Calculated properties

Task: estimate the r2SCAN result for H2MgNi (P4/mmm).
Answer: mass loss as H2 in the first decomposition step 0.79 %